Formula  Space group  Functional  Mean distance from Si to its 6 nearest neighbours [Å]
PbSi₃O₈  Immm, no. 71  DFT-r2SCAN  1.829